Simulation summary

Formula	Symmetry	Theory	Result
CoPtGa2	P4/mmm	DFT-r2SCAN	ΔE_hull 119 meV atom⁻¹; cohesive energy 4.37 eV per atom; total DOS at the Fermi energy 0.33 per eV per atom; bare Sommerfeld coefficient 3.12 mJ/(mol K²); ρ_calc 12.3 g/cm^3; formation energy with SOC -0.335 eV per atom
tetragonal NaInTe2	I4/mcm, tetragonal	r²SCAN+rVV10	constant-volume heat capacity (Cv, 50 K) 57.2 J/(mol K); constant-volume heat capacity (Cv, 100 K) 83.6 J/(mol K); constant-volume heat capacity (Cv, 200 K) 95.2 J/(mol K); constant-volume heat capacity (Cv, 298 K) 97.6 J/(mol K); constant-volume heat capacity (Cv, 600 K) 99.2 J/(mol K); constant-volume heat capacity (Cv, 1000 K) 99.6 J/(mol K)
trigonal Nb2TiSiC4	P3m1, trigonal	PBEsol+DMFT	γ_el 11.072 mJ/(mol K²)
trigonal CdIrAsO6	P-31c, trigonal	DFT-r2SCAN	ΔE_hull 49 meV atom⁻¹; cohesive energy 4.26 eV per atom; total DOS at the Fermi energy 0.17 per eV per atom; bare Sommerfeld coefficient 3.69 mJ/(mol K²); ρ_calc 7.49 g/cm^3; formation energy with SOC -1.151 eV per atom